First-principles data

Formula & Space group & Functional & Result \\
\hline
Ba1 Bi2 Cu1 & P4/nmm, #129 & r²SCAN+rVV10 & unit cell volume 242.6 Å³; number of formula units Z 2 \\
Nb2 Pt3 S2 Se8 & C2/m, #12 & r²SCAN+D3(BJ) & unit cell volume (30 atoms) 633.4 Å³; volume per atom 21.11 Å³ \\
K2SiH6 & Fm-3m & HSE06 & unit cell volume 476.7 Å³; number of formula units Z 4 \\
Na4Cd4As3P & P-43m & LDA & unit cell volume 259.7 Å³; number of formula units Z 1 \\
Ba1 Cu2 O8 V2 & I-42d, #122 & r²SCAN & unit cell volume 1332 Å³; number of atoms in the cell 104 \\
As1 Ca1 Ga1 Ir2 & P4/nmm, #129 & r²SCAN & unit cell volume 177.7 Å³; number of atoms in the cell 10 \\
O5 W2 & C2/c, #15 & PBEsol & unit cell volume (Z = 4) 329.3 Å³ \\
scheelite-type CaZnF4 & - & PBEsol+D3(BJ) & unit cell volume (24 atoms) 295.7 Å³ \\